Simulation summary

Compound, Symmetry, Case, Method, Remark, Result
antifluorite potassium telluride, -, substitutional promethium impurity at the potassium site, r2SCAN+rVV10 with HSE06 band edges, further charges may be stable, number of unpaired non-4f electrons (q = +2) 0.00; number of unpaired non-4f electrons (q = +1) 1
monoclinic Pt₂SnS₆, C2/m, substitutional samarium impurity at the platinum site, r2SCAN+rVV10 with HSE06 band edges, further charges may be stable, number of unpaired non-4f electrons (q = 0) 1; number of unpaired non-4f electrons (q = -1) 0.00
α-PbO2-type germanium oxide, Pbcn, substitutional terbium impurity at the germanium site, r2SCAN with HSE06 band edges, further charges may be stable, number of unpaired non-4f electrons (q = 0) 1; number of unpaired non-4f electrons (q = -1) 0.00